Calculated properties

AM05 run on Nb2Fe3Sn2 (R3m) finished: unit cell volume (hexagonal axes) = 321.3 Å³, number of formula units Z = 3
AM05 run on IrRhZnSn (F-43m) finished: unit cell volume = 238.4 Å³, number of formula units Z = 4
HISS run on perovskite gadolinium scandium oxide finished: volume of the unit cell (20 atoms) = 248.3 Å³
r2SCAN run on half-Heusler TiFeSb finished: volume of the conventional unit cell = 215.8 Å³, number of atoms in the cell = 12
SCAN run on CaO (calcia) finished: cell volume V (Z = 4) = 110.7 Å³
r2SCAN run on Sr2YAlO5 (Pnma) finished: unit cell volume (Z = 4) = 543.2 Å³
r2SCAN+rVV10 run on BaScAu2Sb2 (P-3m1) finished: volume of the unit cell (6 atoms) = 154.7 Å³
r2SCAN run on Ca4Au3Ga (Pmm2) finished: conventional cell volume = 202.6 Å³, number of atoms in the cell = 8, volume per atom = 25.33 Å³
PBE run on Ta6O13 (C2/m) finished: conventional cell volume = 522.5 Å³, number of atoms in the cell = 38
r2SCAN run on TiSBr (P21/m) finished: unit cell volume (Z = 2) = 138.7 Å³
r2SCAN+rVV10 run on ZrTaSnS6 (Cm) finished: unit cell volume = 396.8 Å³, number of atoms in the cell = 18, volume per atom = 22.05 Å³
r2SCAN run on Sc11Cu4In9 (Cmmm) finished: volume of the unit cell = 983.0 Å³, number of atoms in the cell = 48
PET-OMat-S (machine-learned potential) run on AgAl7 (Fm-3m) finished: unit cell volume (Z = 4) = 532.0 Å³, volume per atom = 16.62 Å³
LDA run on ZrTiCl8 (P2) finished: volume of the conventional unit cell = 233.1 Å³, number of atoms in the cell = 10, volume per atom = 23.31 Å³
MACE-MPA-0 (machine-learned potential) run on kotulskite (palladium monotelluride) finished: unit cell volume (Z = 2) = 89.61 Å³
r2SCAN+rVV10 run on Ga4SnSb2Se (I-42m) finished: cell volume V (Z = 2) = 439.5 Å³
HSE06 run on Co2NiSn (P4/mmm) finished: conventional cell volume (4 atoms) = 53.96 Å³
rev-vdW-DF2 run on MoZrSe3Te (Pm) finished: volume of the conventional unit cell (6 atoms) = 139.6 Å³
r2SCAN run on B4 magnesium sulphide finished: unit cell volume = 90.29 Å³, number of atoms in the cell = 4
r2SCAN run on Pb4MgS3Se2 (I4mm) finished: volume of the unit cell = 528.1 Å³, number of atoms in the cell = 20
r2SCAN run on YBiThO6 (P1) finished: conventional cell volume = 121.7 Å³, number of formula units Z = 1
r2SCAN run on BaPtSb (P-6m2) finished: cell volume V (3 atoms) = 89.55 Å³, volume per atom = 29.85 Å³
PBEsol run on Nb6SnPb (Pm-3) finished: unit cell volume = 147.1 Å³, number of formula units Z = 1
PBE run on Ti4CrFe2Co (R3m) finished: unit-cell volume (hexagonal axes) = 314.9 Å³, number of formula units Z = 3